Simulation summary

Calculations on Os2Ru (Cmcm) with r2SCAN meta-GGA yield a net magnetic moment of 0.00 μB/formula unit.